cubic Sr6Ge2ON [Fm-3m] / r2SCAN+rVV10 / reflectance at 450 nm 32 % / reflectance at 550 nm 29 % / reflectance at 633 nm 24 % / reflectance at 650 nm 23 %
Zr2WRu5B2 [P4/mbm] / r²SCAN / reflectance at 450 nm 56 % / reflectance at 550 nm 56 % / reflectance at 633 nm 59 % / reflectance at 650 nm 59 %
tetragonal NaAg2BiO4 [P4/nmm] / r²SCAN / reflectance at 450 nm 22 % / reflectance at 550 nm 18 % / reflectance at 633 nm 20 % / reflectance at 650 nm 20 %
BaPd5Sn3 [Cmcm] / r²SCAN / reflectance at 450 nm 50 % / reflectance at 550 nm 57 % / reflectance at 633 nm 59 % / reflectance at 650 nm 59 %
cubic AuTi4S8 [F-43m] / r²SCAN / reflectance at 450 nm 30 % / reflectance at 550 nm 35 % / reflectance at 633 nm 37 % / reflectance at 650 nm 38 %
Ba2LaCu6 [P6/mmm] / r²SCAN / reflectance at 450 nm 49 % / reflectance at 550 nm 46 % / reflectance at 633 nm 55 % / reflectance at 650 nm 57 %
rhombohedral Fe3Co3Si2 [R3m] / r²SCAN / reflectance at 450 nm 60 % / reflectance at 550 nm 59 % / reflectance at 633 nm 54 % / reflectance at 650 nm 54 %
antiperovskite Sm3InN / r²SCAN / reflectance at 450 nm 51 % / reflectance at 550 nm 54 % / reflectance at 633 nm 60 % / reflectance at 650 nm 58 %
tetragonal BaSrCa2Au [P4/mmm] / r²SCAN / reflectance at 450 nm 57 % / reflectance at 550 nm 49 % / reflectance at 633 nm 58 % / reflectance at 650 nm 58 %
orthorhombic SrPd4As2 [Cmmm] / r²SCAN / reflectance at 450 nm 46 % / reflectance at 550 nm 45 % / reflectance at 633 nm 50 % / reflectance at 650 nm 51 %
cubic WCo7 [Fm-3m] / r²SCAN / reflectance at 450 nm 64 % / reflectance at 550 nm 67 % / reflectance at 633 nm 66 % / reflectance at 650 nm 67 %
trigonal AcScZn2Al2 [P-3m1] / r²SCAN / reflectance at 450 nm 52 % / reflectance at 550 nm 51 % / reflectance at 633 nm 51 % / reflectance at 650 nm 51 %